Compound  Space group  System  Functional  Result
AgMg₂GaTe₄  I4̄2m, #121  silicon atom occupying a gallium lattice site  hybrid DFT (HSE06)  transition level ε(+/0) measured from the VBM 1.69 eV; transition level ε(+/0) measured down from the CBM 0.49 eV; transition level ε(0/-) measured from the VBM 1.80 eV; transition level ε(0/-) measured down from the CBM 0.37 eV
Ba₃As₂S₈  P3̄m1, #164  -  DFT (LDA)  orientationally averaged effective hole mass (harmonic average) 0.733 m_e; median photon energy of the optical transitions 5.564 eV
In4AlP2As3  R3m  -  DFT-PBEsol  lowest optical phonon frequency at Γ (imaginary shown as negative) 33.16 1/cm; average lattice thermal conductivity at 300 K 18.52 W m-1 K-1; lattice thermal conductivity perpendicular to the c axis at 300 K 20.79 W m-1 K-1; average κL at 300 K (isotopically pure) 18.56 W m-1 K-1
Cu3FeS4  P-43m  at 300 K  DFT (r2SCAN)  phonon frequency below which 50% of the heat is carried 45 1/cm; phonon frequency below which 90% of the heat is carried 70 1/cm